Simulation summary

TiNbMoN3 (10-11) in R3c
functional: r2SCAN meta-GGA
surface energy: 2.59 J/m²

TmVO3 in Pnma, at 600 K
functional: r2SCAN+U
lattice thermal conductivity within one 100 nm grain (a): 2.6 W/(m K)
lattice thermal conductivity within one 100 nm grain (b): 2.5 W/(m K)
lattice thermal conductivity within one 100 nm grain (c): 2.5 W/(m K)

Y4Sb2PS in P2/m
functional: r2SCAN+rVV10
band centre from the Fermi level (filled shells, P 3p): -3.26 eV
electrons per atom (filled shells, S 3p): 4.7
band centre from the Fermi level (filled shells, S 3p): -5.08 eV

MgHf2ZrRh4 in R-3m
functional: r2SCAN meta-GGA
quadrupole coupling size (Hf): 67.3 MHz
highest NQR line (Hf): 14.4 MHz
field gradient Vzz (Zr): -0.11 ×10²¹ V/m²
field gradient's asymmetry (Zr): 0.00
quadrupole coupling size (Zr): 0.462 MHz
highest NQR line (Zr): 0.139 MHz